Computed values

DFT-r2SCAN gives Cu4GeP8 (space group I41/a) an electron effective mass for density of states calculations of 0.56 m_0, a 300 K effective density of conduction-band states N_C of 1.1e+19 per cm³, an energy separation between the two lowest conduction bands of 0.16 eV, a hole eff. mass of 0.93 m_0, a density of states effective mass of holes of 3.5 m_0 and an effective DOS N_v (T = 300 K) of 1.7e+20 per cm³.

DFT-r2SCAN predicts that Na2PbTeO6 (space group Pnn2) has an electron effective mass for density of states calculations of 0.41 m_0, a 300 K effective density of conduction-band states N_C of 6.6e+18 per cm³, an energy separation between the two lowest conduction bands of 1.47 eV, a hole eff. mass of 4.5 m_0, a density of states effective mass of holes of 7.4 m_0 and an effective DOS N_v (T = 300 K) of 5.1e+20 per cm³.

DFT-r2SCAN gives Sr2BiNbO6 (space group P4mm) an electron effective mass for density of states calculations of 6.1 m_0, a 300 K effective density of conduction-band states N_C of 3.8e+20 per cm³, an energy separation between the two lowest conduction bands of 0.05 eV, a hole eff. mass of 0.58 m_0, a density of states effective mass of holes of 1.9 m_0 and an effective DOS N_v (T = 300 K) of 6.6e+19 per cm³.

r2SCAN+rVV10 gives monoclinic TlGaS2 (space group C2/c) an electron effective mass for density of states calculations of 0.96 m_0, a 300 K effective density of conduction-band states N_C of 2.4e+19 per cm³, an energy separation between the two lowest conduction bands of 0.17 eV, a hole eff. mass of 0.39 m_0, a density of states effective mass of holes of 0.47 m_0 and an effective DOS N_v (T = 300 K) of 8e+18 per cm³.

DFT-r2SCAN predicts that Np(OH)2Cl (space group P21/m) has an electron effective mass for density of states calculations of 23 m_0, a 300 K effective density of conduction-band states N_C of 2.8e+21 per cm³, an energy separation to the next conduction band of the same spin of 0.01 eV, a density of states effective mass of holes of 23 m_0, an effective DOS N_v (T = 300 K) of 2.9e+21 per cm³ and a splitting between the top valence band and the next same-spin band of 0.02 eV.

DFT-r2SCAN predicts that SrSbO2Cl (space group Cmcm) has an electron effective mass for density of states calculations of 1.3 m_0, a 300 K effective density of conduction-band states N_C of 3.9e+19 per cm³, an energy separation between the two lowest conduction bands of 0.81 eV, a hole eff. mass of 2.6 m_0, a density of states effective mass of holes of 6.1 m_0 and an effective DOS N_v (T = 300 K) of 3.7e+20 per cm³.

r2SCAN+rVV10 gives PaOCl (space group R-3m) an electron effective mass for density of states calculations of 5.7 m_0, a 300 K effective density of conduction-band states N_C of 3.4e+20 per cm³, an energy separation to the next conduction band of the same spin of 0.05 eV, a hole eff. mass of 9.5 m_0, a density of states effective mass of holes of 7.0 m_0 and an effective DOS N_v (T = 300 K) of 4.6e+20 per cm³.

DFT-r2SCAN predicts that Pr2SnS5 (space group Pbam) has an electron effective mass for density of states calculations of 0.19 m_0, a 300 K effective density of conduction-band states N_C of 2.1e+18 per cm³, an energy separation between the two lowest conduction bands of 0.89 eV, a hole eff. mass of 0.80 m_0, a density of states effective mass of holes of 1.3 m_0 and an effective DOS N_v (T = 300 K) of 3.9e+19 per cm³.

r2SCAN+U+rVV10 gives BaMnO2At (space group Cmcm) an electron effective mass for density of states calculations of 6.1 m_0, a 300 K effective density of conduction-band states N_C of 3.8e+20 per cm³, an energy separation to the next conduction band of the same spin of 0.47 eV, a hole eff. mass of 0.98 m_0, a density of states effective mass of holes of 5.6 m_0 and an effective DOS N_v (T = 300 K) of 3.3e+20 per cm³.

r2SCAN+U gives CaVSi2O6 (space group C2/c) an electron effective mass for density of states calculations of 0.46 m_0, a 300 K effective density of conduction-band states N_C of 7.9e+18 per cm³, an energy separation to the next conduction band of the same spin of 1.27 eV, a hole eff. mass of 44 m_0, a density of states effective mass of holes of 20 m_0 and an effective DOS N_v (T = 300 K) of 2.3e+21 per cm³.

DFT-r2SCAN predicts that Cs2K2Au2O (space group C2/m) has an electron effective mass for density of states calculations of 0.74 m_0, a 300 K effective density of conduction-band states N_C of 1.6e+19 per cm³, an energy separation between the two lowest conduction bands of 0.90 eV, a hole eff. mass of 6.3 m_0, a density of states effective mass of holes of 9.4 m_0 and an effective DOS N_v (T = 300 K) of 7.2e+20 per cm³.

r2SCAN+rVV10 gives SnS2 (space group R-3m) an electron effective mass for density of states calculations of 1.5 m_0, a 300 K effective density of conduction-band states N_C of 4.6e+19 per cm³, an energy separation between the two lowest conduction bands of 3.22 eV, a hole eff. mass of 0.97 m_0, a density of states effective mass of holes of 7.6 m_0 and an effective DOS N_v (T = 300 K) of 5.3e+20 per cm³.

DFT-r2SCAN predicts that KCaCuF6 (space group Imma) has an electron effective mass for density of states calculations of 12 m_0, a 300 K effective density of conduction-band states N_C of 1e+21 per cm³, an energy separation to the next conduction band of the same spin of 0.63 eV, a hole eff. mass of 4.9 m_0, a density of states effective mass of holes of 9.9 m_0 and an effective DOS N_v (T = 300 K) of 7.8e+20 per cm³.

DFT-r2SCAN predicts that Pb2CdTeO6 (space group C2/c) has an electron effective mass for density of states calculations of 0.94 m_0, a 300 K effective density of conduction-band states N_C of 2.3e+19 per cm³, an energy separation between the two lowest conduction bands of 0.67 eV, a hole eff. mass of 2.6 m_0, a density of states effective mass of holes of 8.3 m_0 and an effective DOS N_v (T = 300 K) of 6e+20 per cm³.

r2SCAN+rVV10 gives Na2AgCdCl5 (space group Cmc21) an electron effective mass for density of states calculations of 0.39 m_0, a 300 K effective density of conduction-band states N_C of 6.2e+18 per cm³, an energy separation between the two lowest conduction bands of 0.80 eV, a hole eff. mass of 6.7 m_0, a density of states effective mass of holes of 9.4 m_0 and an effective DOS N_v (T = 300 K) of 7.2e+20 per cm³.

r2SCAN+rVV10 predicts that C12H10Cl2CuN2O5 (space group P-1) has an electron effective mass for density of states calculations of 12 m_0, a 300 K effective density of conduction-band states N_C of 1e+21 per cm³, an energy separation to the next conduction band of the same spin of 0.03 eV, a separation between the spin-up and spin-down conduction band minima of 0.32 eV, a density of states effective mass of holes of 11 m_0 and an effective DOS N_v (T = 300 K) of 8.7e+20 per cm³.

DFT-r2SCAN predicts that CsNp(SO4)2 (space group P21/c) has an electron effective mass for density of states calculations of 20 m_0, a 300 K effective density of conduction-band states N_C of 2.2e+21 per cm³, an energy separation to the next conduction band of the same spin of 0.00 eV, a separation between the spin-up and spin-down conduction band minima of 0.82 eV, a density of states effective mass of holes of 20 m_0 and an effective DOS N_v (T = 300 K) of 2.3e+21 per cm³.

DFT-r2SCAN predicts that 6H-RbZnF3 has an electron effective mass for density of states calculations of 0.48 m_0, a 300 K effective density of conduction-band states N_C of 8.3e+18 per cm³, an energy separation between the two lowest conduction bands of 0.60 eV, a hole eff. mass of 6.2 m_0, a density of states effective mass of holes of 18 m_0 and an effective DOS N_v (T = 300 K) of 2e+21 per cm³.

r2SCAN+U+rVV10 gives RbTlWCl6 (space group P-31c) an electron effective mass for density of states calculations of 4.1 m_0, a 300 K effective density of conduction-band states N_C of 2.1e+20 per cm³, an energy separation to the next conduction band of the same spin of 0.89 eV, a hole eff. mass of 3.5 m_0, a density of states effective mass of holes of 4.1 m_0 and an effective DOS N_v (T = 300 K) of 2.1e+20 per cm³.

r2SCAN+rVV10 predicts that RbTl4Br5 (space group Immm) has an electron effective mass for density of states calculations of 1.1 m_0, a 300 K effective density of conduction-band states N_C of 3e+19 per cm³, an energy separation between the two lowest conduction bands of 0.20 eV, a hole eff. mass of 0.76 m_0, a density of states effective mass of holes of 1.8 m_0 and an effective DOS N_v (T = 300 K) of 6.1e+19 per cm³.

r2SCAN+rVV10 gives K2Cu2GeBr6 (space group C2/m) an electron effective mass for density of states calculations of 0.50 m_0, a 300 K effective density of conduction-band states N_C of 8.7e+18 per cm³, an energy separation between the two lowest conduction bands of 1.12 eV, a hole eff. mass of 2.0 m_0, a density of states effective mass of holes of 3.0 m_0 and an effective DOS N_v (T = 300 K) of 1.3e+20 per cm³.

DFT-r2SCAN gives Li3CeBi2 (space group P-3m1) an electron effective mass for density of states calculations of 1.0 m_0, a 300 K effective density of conduction-band states N_C of 2.6e+19 per cm³, an energy separation to the next conduction band of the same spin of 0.00 eV, a hole eff. mass of 0.60 m_0, a density of states effective mass of holes of 1.9 m_0 and an effective DOS N_v (T = 300 K) of 6.7e+19 per cm³.

r2SCAN+rVV10 predicts that PaP2S6 (space group P42/m) has an electron effective mass for density of states calculations of 9.0 m_0, a 300 K effective density of conduction-band states N_C of 6.8e+20 per cm³, an energy separation to the next conduction band of the same spin of 0.00 eV, a separation between the spin-up and spin-down conduction band minima of 0.41 eV, a hole eff. mass of 6.1 m_0 and a density of states effective mass of holes of 2.6 m_0.

DFT-r2SCAN predicts that NaLi2Sc3S6 (space group C2/m) has an electron effective mass for density of states calculations of 1.7 m_0, a 300 K effective density of conduction-band states N_C of 5.6e+19 per cm³, an energy separation between the two lowest conduction bands of 0.36 eV, a hole eff. mass of 0.74 m_0, a density of states effective mass of holes of 1.6 m_0 and an effective DOS N_v (T = 300 K) of 5.2e+19 per cm³.